Compound & Space group & Method & Result & observed \\
\hline
niobium iridium silicide NbIrSi & No. 62 & DFT (r2SCAN) & phonon contribution to the entropy (T = 50 K) 5.1 J/(mol K); phonon contribution to the entropy (T = 100 K) 22.5 J/(mol K); phonon contribution to the entropy (T = 200 K) 55.8 J/(mol K); phonon contribution to the entropy (T = 298 K) 80.7 J/(mol K); phonon contribution to the entropy (T = 600 K) 129.6 J/(mol K); phonon contribution to the entropy (T = 1000 K) 167.1 J/(mol K) & - \\
Mn-Fe compound MnFe$_{8}$ & No. 148 & r²SCAN, harmonic & ω$_{upper}$/ω$_{lower}$ of the lowest phonon gap (r2SCAN, 1 if none) 1; zero-point energy E$_{ZP}$ from r2SCAN phonons 37.3 meV atom⁻¹; vibrational entropy S$_{vib}$ at 298 K (r2SCAN) 252.9 J/(mol K); C$_{V}$ per unit volume at 298 K (r²SCAN, harmonic) 3.15 MJ/(m³·K) & - \\
Sc-Pd-Au compound Sc$_{6}$PdAu$_{5}$ & No. 65 & DFT (r2SCAN) & ΔE$_{hull}$ 5 meV atom⁻¹; E$_{coh}$ per atom 4.64 eV/atom; DOS at E$_{F}$ 0.59 per eV per atom; bare electronic specific heat coefficient γ 16.6 mJ/(mol K²); D$_{calc}$ 9.83 g/cm3; formation energy with SOC -0.893 eV/atom & - \\
calcium copper antimonide CaCu$_{4}$Sb$_{2}$ & No. 166 & DFT (r2SCAN) & ΔE$_{hull}$ 58 meV atom⁻¹; E$_{coh}$ per atom 3.53 eV/atom; DOS at E$_{F}$ 0.25 per eV per atom; bare electronic specific heat coefficient γ 4.13 mJ/(mol K²); D$_{calc}$ 6.96 g/cm3; formation energy with SOC -0.279 eV/atom & - \\
Ba2BiScO6 & Fm-3m & DFT (r2SCAN) & phonon contribution to the entropy (T = 50 K) 22 J/(mol K); phonon contribution to the entropy (T = 100 K) 77 J/(mol K); phonon contribution to the entropy (T = 200 K) 178 J/(mol K); phonon contribution to the entropy (T = 298 K) 256 J/(mol K); phonon contribution to the entropy (T = 600 K) 413 J/(mol K); phonon contribution to the entropy (T = 1000 K) 537 J/(mol K) & - \\
Ba2Au3GaSb4 & P-4m2 & r²SCAN+rVV10 & ΔE$_{hull}$ 53 meV atom⁻¹; E$_{coh}$ per atom 3.65 eV/atom; DOS at E$_{F}$ 0.27 per eV per atom; bare electronic specific heat coefficient γ 6.4 mJ/(mol K²); D$_{calc}$ 8.86 g/cm3; formation energy with SOC -0.644 eV/atom & - \\
Y-Au-In compound Y$_{3}$AuIn$_{2}$ & No. 123 & DFT (r2SCAN) & ΔE$_{hull}$ 29 meV atom⁻¹; E$_{coh}$ per atom 4.14 eV/atom; DOS at E$_{F}$ 0.54 per eV per atom; bare electronic specific heat coefficient γ 7.68 mJ/(mol K²); D$_{calc}$ 7.55 g/cm3; formation energy with SOC -0.724 eV/atom & - \\
WCrAsO & No. 129 & DFT (r2SCAN) & ΔE$_{hull}$ 259 meV atom⁻¹; E$_{coh}$ per atom 5.14 eV/atom; DOS at E$_{F}$ 0.28 per eV per atom; bare electronic specific heat coefficient γ 2.64 mJ/(mol K²); D$_{calc}$ 7.80 g/cm3; formation energy with SOC -0.843 eV/atom & - \\
ordered Ba$_{2}$Sb$_{0.5}$P$_{0.5}$ & No. 123 & r²SCAN+rVV10 & ΔE$_{hull}$ 52 meV atom⁻¹; E$_{coh}$ per atom 3.60 eV/atom; DOS at E$_{F}$ 0.49 per eV per atom; bare electronic specific heat coefficient γ 3.48 mJ/(mol K²); D$_{calc}$ 4.72 g/cm3; formation energy with SOC -1.056 eV/atom & - \\
TaGe2 & P6222 & DFT (r2SCAN) & ΔE$_{hull}$ 26 meV atom⁻¹; E$_{coh}$ per atom 5.44 eV/atom; DOS at E$_{F}$ 0.39 per eV per atom; bare electronic specific heat coefficient γ 2.76 mJ/(mol K²); D$_{calc}$ 11.26 g/cm3; formation energy with SOC -0.196 eV/atom & density 11.28 g/cm³ (CrSi2 type, pycnometric) \\
Co (cobalt) & No. 225 & PBEsol+DMFT & linear specific heat coefficient γ 10.84 mJ/(mol K²) & Co (P63/mmc): Sommerfeld coefficient 4.73 mJ/(mol K²) (low-temperature specific heat) \\
ordered FeTe$_{1.5}$Se$_{0.5}$ & No. 6 & DFT (r2SCAN) & ΔE$_{hull}$ 85 meV atom⁻¹; E$_{coh}$ per atom 3.21 eV/atom; DOS at E$_{F}$ 0.30 per eV per atom; bare electronic specific heat coefficient γ 2.16 mJ/(mol K²); D$_{calc}$ 6.67 g/cm3; formation energy with SOC -0.093 eV/atom & - \\
L21 MgNi$_{2}$Sn & - & DFT (r2SCAN) & phonon contribution to the entropy (T = 50 K) 13.2 J/(mol K); phonon contribution to the entropy (T = 100 K) 44.8 J/(mol K); phonon contribution to the entropy (T = 200 K) 97.6 J/(mol K); phonon contribution to the entropy (T = 298 K) 133.6 J/(mol K); phonon contribution to the entropy (T = 600 K) 200.8 J/(mol K); phonon contribution to the entropy (T = 1000 K) 251.2 J/(mol K) & - \\
chromium palladium phosphide CrPdP & No. 189 & DFT (r2SCAN) & ΔE$_{hull}$ 0.0 meV atom⁻¹; E$_{coh}$ per atom 4.16 eV/atom; DOS at E$_{F}$ 0.19 per eV per atom; bare electronic specific heat coefficient γ 1.35 mJ/(mol K²); D$_{calc}$ 7.39 g/cm3 & - \\
Ta-Mo-Co-Cu compound TaMoCo$_{3}$Cu & No. 160 & PBEsol+DMFT & linear specific heat coefficient γ 41.592 mJ/(mol K²) & - \\
Y-Zn-Sn compound YZn$_{2}$Sn$_{2}$ & No. 63 & DFT (r2SCAN) & ΔE$_{hull}$ 54 meV atom⁻¹; E$_{coh}$ per atom 3.09 eV/atom; DOS at E$_{F}$ 0.26 per eV per atom; bare electronic specific heat coefficient γ 3.05 mJ/(mol K²); D$_{calc}$ 7.14 g/cm3; formation energy with SOC -0.374 eV/atom & - \\